Task: estimate the r2SCAN result for LuSc3Mo2N6 [C222].
Answer: net magnetic moment 0.00 μB per atom

Task: estimate the r2SCAN+rVV10 result for C12H17NO3 [P-1].
Answer: formation energy -0.30 eV per atom